Calculated properties

AsLaPd (#194)
functional: r2SCAN
volume of the conventional unit cell (12 atoms): 269.4 Å³
volume per atom: 22.45 Å³

Mg4Pt2GaSn (P-6m2)
functional: PBEsol
volume of the conventional unit cell (Z = 1): 148.2 Å³
volume per atom: 18.53 Å³

NiPd (#12)
functional: PBEsol
volume of the conventional unit cell (16 atoms): 202.1 Å³

O2SZn3 (#36)
functional: MACE-MPA-0+D3(BJ) (machine-learned potential)
volume of the conventional unit cell (Z = 4): 336.5 Å³

Al6P2As3Sb (P3m1)
functional: optB86b-vdW
volume of the conventional unit cell: 280.2 Å³
number of atoms in the cell: 12

perovskite F3KNi
functional: AM05
volume of the conventional unit cell (5 atoms): 64.05 Å³

NaKSe (R-3m)
functional: MACE-MPA-0 (machine-learned potential)
volume of the conventional unit cell (hexagonal axes): 636.1 Å³
number of formula units Z: 6

Ba4O10Ru3 (#64)
functional: BEEF-vdW
volume of the conventional unit cell: 1041 Å³
number of formula units Z: 4

AuTe2Y (#156)
functional: r2SCAN+rVV10
volume of the conventional unit cell: 121.5 Å³
number of formula units Z: 1

NiCu2Al (P2/m)
functional: PBEsol
volume of the conventional unit cell (4 atoms): 46.95 Å³

fcc Mo
functional: MACE-MPA-0 (machine-learned potential)
volume of the conventional unit cell (4 atoms): 65.27 Å³

zb-BBi
functional: r2SCAN+rVV10
volume of the conventional unit cell (8 atoms): 163.7 Å³